First-principles data

compound; symmetry; system; theory; remark; result; experiment
zinc-blende HgSe; F-43m, no. 216; P = 6 GPa; PBE0; doubtful: the k-mesh, or the interpolation on it, may be too coarse; theoretical smallest direct gap 0.554 eV; HgSe (F-43m) at ambient pressure: band gap = 0.0 eV (zero-gap material)
ScReB4; Cmmm, no. 65; -; DFT (r2SCAN); -; "highest vibration at Γ, without the longitudinal shift 989 cm⁻¹; lowest optical vibration 153 cm⁻¹; root-mean-square frequency of the vibrations 550 cm⁻¹"; -
Ba2CrO4; P21/m; -; DFT (PBE); -; energy of formation -2.5 eV per atom; -
Be2AlAsSe2; Imm2, no. 44; -; r²SCAN+rVV10; -; "mass of the electrons' large polaron 0.373 mₑ; Fröhlich coupling α of the electrons 0.37; binding of the electrons' large polaron 21.5 meV"; -